Computed values

Within hybrid DFT (HSE06), B_Ge-v_Si in zinc-blende SiGe [No. 216] (ordered mixed crystal) (remark: shallow levels aren't counted) is found to have a max. stable charge state of 1 e and a lowest stable charge state of -2 e.